DFT results

- HfRhIn (space group Cmcm): DFT (r2SCAN) worst-axis ρ0λ 32.7 ×10⁻¹⁶ Ω m²
- Sn2Ag2Ca2Sr (space group R-3m): DFT (r2SCAN) worst-axis ρ0λ 153 ×10⁻¹⁶ Ω m²
- Ba4ZnGa3 (space group Pmm2): DFT (r2SCAN) worst-axis ρ0λ 60.5 ×10⁻¹⁶ Ω m², transport spin polarization Pt -26 %
- GaZnAg2S4 (space group I-4): DFT (r2SCAN) worst-axis ρ0λ 35.7 ×10⁻¹⁶ Ω m²
- AgTe (space group C2/m): r2SCAN+rVV10 worst-axis ρ0λ 30.1 ×10⁻¹⁶ Ω m²
- La2Y3Pd2 (space group C2/m): DFT (r2SCAN) worst-axis ρ0λ 27.4 ×10⁻¹⁶ Ω m², transport spin polarization Pt -1 %
- Pt2Ba2Ge (space group C2/c): DFT (r2SCAN) worst-axis ρ0λ 62.5 ×10⁻¹⁶ Ω m²
- GaMnCa2Se5 (space group Cmc21): DFT (r2SCAN) worst-axis ρ0λ 105 ×10⁻¹⁶ Ω m², transport spin polarization Pt 100 %
- Sn2In6Ba (space group P4/mmm): DFT (r2SCAN) worst-axis ρ0λ 19.3 ×10⁻¹⁶ Ω m²
- Ru4Mg17Ce2 (space group I-42m): DFT (r2SCAN) worst-axis ρ0λ 36.6 ×10⁻¹⁶ Ω m²
- SnGa6Mg2 (space group Imm2): DFT (r2SCAN) worst-axis ρ0λ 18.7 ×10⁻¹⁶ Ω m²
- Ti2WAl (space group P4/mmm): DFT (r2SCAN) worst-axis ρ0λ 17.8 ×10⁻¹⁶ Ω m²
- Mn3W4 (space group P6/mmm): DFT (r2SCAN) worst-axis ρ0λ 24.0 ×10⁻¹⁶ Ω m²
- SnCu6Ge (space group Pmm2): DFT (r2SCAN) worst-axis ρ0λ 11.4 ×10⁻¹⁶ Ω m²
- Ga3Mo2Y4C3 (space group C2/c): DFT (r2SCAN) worst-axis ρ0λ 58.1 ×10⁻¹⁶ Ω m²
- Y3Mg3PdSi2 (space group P-62m): DFT (r2SCAN) worst-axis ρ0λ 60.0 ×10⁻¹⁶ Ω m²
- Sn2Ru2La2N (space group C2/m): DFT (r2SCAN) worst-axis ρ0λ 63.3 ×10⁻¹⁶ Ω m²
- Al2ZrSc2 (space group Cmcm): DFT (r2SCAN) worst-axis ρ0λ 170 ×10⁻¹⁶ Ω m²
- Ga5Yb (space group I4/mmm): DFT (r2SCAN) worst-axis ρ0λ 44.2 ×10⁻¹⁶ Ω m²
- CrCo5As (space group P4/mmm): DFT (r2SCAN) worst-axis ρ0λ 77.8 ×10⁻¹⁶ Ω m²
- Al4Au2Ba (space group Pnma): DFT (r2SCAN) worst-axis ρ0λ 62.1 ×10⁻¹⁶ Ω m²
- GaNiMg4 (space group C2/c): DFT (r2SCAN) worst-axis ρ0λ 20.7 ×10⁻¹⁶ Ω m²
- Rh2Y3B2N3 (space group I4/mmm): DFT (r2SCAN) worst-axis ρ0λ 44.7 ×10⁻¹⁶ Ω m²
- ScZrC (space group P21/c): DFT (r2SCAN) worst-axis ρ0λ 44.1 ×10⁻¹⁶ Ω m²
- Sn2V4CN (space group P-3m1): DFT (r2SCAN) worst-axis ρ0λ 46.7 ×10⁻¹⁶ Ω m²
- AgAu3Al2 (space group C2/m): DFT (r2SCAN) worst-axis ρ0λ 15.9 ×10⁻¹⁶ Ω m²
- Pt3Co (space group R-3m): DFT (r2SCAN) worst-axis ρ0λ 15.9 ×10⁻¹⁶ Ω m², transport spin polarization Pt 5 %
- CdRhZr4 (space group P4/mmm): DFT (r2SCAN) worst-axis ρ0λ 34.0 ×10⁻¹⁶ Ω m²
- Zn3Au2Ca (space group P6/mmm): DFT (r2SCAN) worst-axis ρ0λ 14.5 ×10⁻¹⁶ Ω m²
- RuNiTi2 (space group P4/mmm): DFT (r2SCAN) worst-axis ρ0λ 16.1 ×10⁻¹⁶ Ω m²
- IrSnAgS3 (space group Cmcm): DFT (r2SCAN) worst-axis ρ0λ 658 ×10⁻¹⁶ Ω m²
- CoV2Ti8 (space group C2/m): DFT (r2SCAN) worst-axis ρ0λ 24.7 ×10⁻¹⁶ Ω m²